When phosphorene/HfS3 bilayer is calculated with r2SCAN+rVV10 with HSE06 band edges, the conduction band discontinuity ΔE_c (positive if higher in phosphorene) is 0.813 eV.

When PbI2/PbFI bilayer is calculated with r2SCAN+rVV10 with HSE06 band edges, the conduction band discontinuity ΔE_c (positive if higher in PbI2) is -0.108 eV.

We ran r2SCAN+rVV10 with HSE06 band edges on PdSe2/HfSe2 bilayer and found that its conduction band discontinuity ΔE_c (positive if higher in PdSe2) is 1.01 eV.

When HfSSe on WSe2 is calculated with r2SCAN+rVV10 with HSE06 band edges, the conduction band discontinuity ΔE_c (positive if higher in HfSSe) is -1.24 eV.

When PtSeS/GaSe bilayer is calculated with r2SCAN+rVV10 with HSE06 band edges, the conduction band discontinuity ΔE_c (positive if higher in PtSeS) is -1.18 eV.

We ran r2SCAN+rVV10 with HSE06 band edges on MgI2 on SnSe2 and found that its conduction band discontinuity ΔE_c (positive if higher in MgI2) is 2.54 eV.

When PdS2/In2Se3-up bilayer is calculated with r2SCAN+rVV10 with HSE06 band edges, the conduction band discontinuity ΔE_c (positive if higher in PdS2) is 1.33 eV.

When Sb2Te2Se/PbI2 bilayer is calculated with r2SCAN+rVV10 with HSE06 band edges, the conduction band discontinuity ΔE_c (positive if higher in Sb2Te2Se) is -0.175 eV.

When MoxW1−xTe2 (x = 0.5)/PtTeSe bilayer is calculated with r2SCAN+rVV10 with HSE06 band edges, the conduction band discontinuity ΔE_c (positive if higher in Mo0.5W0.5Te2) is 0.634 eV.

We ran r2SCAN+rVV10 with HSE06 band edges on PdSe2/ZrNI bilayer and found that its conduction band discontinuity ΔE_c (positive if higher in PdSe2) is 0.548 eV.

When PtTeSe/MoSe2 bilayer is calculated with r2SCAN+rVV10 with HSE06 band edges, the conduction band discontinuity ΔE_c (positive if higher in PtTeSe) is -0.623 eV.

We ran r2SCAN+rVV10 with HSE06 band edges on ZrSe2/MoSeTe bilayer (remark: unreliable, as it has next to no gap) and found that its conduction band discontinuity ΔE_c (positive if higher in ZrSe2) is -1.31 eV.

We ran r2SCAN+rVV10 with HSE06 band edges on MoSi2N4/PtSe2 bilayer and found that its conduction band discontinuity ΔE_c (positive if higher in MoSi2N4) is 0.503 eV.

When MoTeS on PtSeTe is calculated with r2SCAN+rVV10 with HSE06 band edges (remark: unreliable, as it has next to no gap), the conduction band discontinuity ΔE_c (positive if higher in MoTeS) is -0.840 eV.